Calculated properties

| compound | symmetry | functional | remark | result |
|---|---|---|---|---|
| SnGeSb2Se2Te3 | Cm | MACE-MPA-0 (machine-learned potential) | - | unit cell volume (18 atoms) 573.8 Å³; volume per atom 31.88 Å³ |
| TiRuGa | Imma | DFT-r2SCAN | - | unit-cell volume (Z = 4) 181.0 Å³ |
| VNF | Cmmm | DFT-PBEsol | not the ground state | conventional cell volume (Z = 4) 125.3 Å³ |
| Ir2Co2PbGeO12 | P31m | DFT-r2SCAN | - | cell volume 186.8 Å³; number of atoms in the cell 18 |
| TiNb3Ru4 | Im-3m | DFT-PBE | - | cell volume V (Z = 2) 250.7 Å³; volume per atom 15.67 Å³ |
| RaZr4S8 | R3m | DFT-r2SCAN | - | cell volume V (hexagonal axes) 1103 Å³; number of formula units Z 3 |
| ordered BaAs0.25P2.75 | P1 | DFT-HSE06 | - | unit cell volume 408.7 Å³; number of atoms in the cell 16; volume per atom 25.55 Å³ |
| UCoGa5 | P4/mmm | BEEF-vdW | - | conventional cell volume 122.2 Å³; number of atoms in the cell 7 |
| Al5S8 | F-43m | r2SCAN+D3(BJ)-ATM | - | unit cell volume (Z = 4) 952.4 Å³; volume per atom 18.32 Å³ |
| Ta6CN2 | P312 | DFT-PBEsol | - | cell volume V (9 atoms) 119.1 Å³; volume per atom 13.23 Å³ |
| Pd8Ga2Te | C2/m | DFT-r2SCAN | - | unit cell volume 347.6 Å³; number of formula units Z 2 |
| Ta | Fm-3m | DFT-PBEsol | - | volume of the unit cell (4 atoms) 72.86 Å³ |
| MgZnO2 | Pmc2_1 | DFT-PBEsol | - | cell volume V 94.84 Å³; number of formula units Z 2; volume per atom 11.85 Å³ |
| Pd5Si2F2 | P-1 | DFT-r2SCAN | - | unit cell volume (Z = 8) 1041 Å³ |
| BiIn2GaS6 | P2_1/m | r2SCAN+rVV10 | - | unit cell volume 466.0 Å³; number of atoms in the cell 20; volume per atom 23.30 Å³ |
| FeMo3O6 | Pc | r2SCANh | - | cell volume 219.8 Å³; number of formula units Z 2; volume per atom 10.99 Å³ |